First-principles data

Crystal, Symmetry, Functional, Result
LuAsS2, Cm, DFT (PBEsol), volume of the conventional unit cell 397.0 Å³; number of formula units Z 4
In3AlO6, R-3, HSE06 hybrid DFT, volume of the conventional unit cell (hexagonal axes) 706.1 Å³; number of formula units Z 6
GeNb2N4, P41212, r2SCAN meta-GGA, volume of the conventional unit cell (Z = 4) 320.0 Å³; volume per atom 11.43 Å³
Y2GaAl, P4/mmm, PET-OMat-S (machine-learned potential), volume of the conventional unit cell 92.34 Å³; number of formula units Z 1
AuSi2Sb2, C2/c, DFT (PBEsol), volume of the conventional unit cell 448.2 Å³; number of formula units Z 4
Cu3ZrO4, P-1, r2SCAN meta-GGA, volume of the conventional unit cell 181.8 Å³; number of formula units Z 2; volume per atom 11.36 Å³
SnZnO2, Aem2, rev-vdW-DF2, volume of the conventional unit cell 234.4 Å³; number of formula units Z 4
LaRuIn2, Cmcm, r2SCAN meta-GGA, volume of the conventional unit cell 371.7 Å³; number of atoms in the cell 16; volume per atom 23.23 Å³
Hf3Co2In3, P-62m, HSE06 hybrid DFT, volume of the conventional unit cell (8 atoms) 146.6 Å³
SnGePb, P3m1, DFT (PBEsol), volume of the conventional unit cell (12 atoms) 388.9 Å³; volume per atom 32.40 Å³
LaRu2BGe2, P4/mmm, PET-OMAD-S (machine-learned potential), volume of the conventional unit cell 96.33 Å³; number of formula units Z 1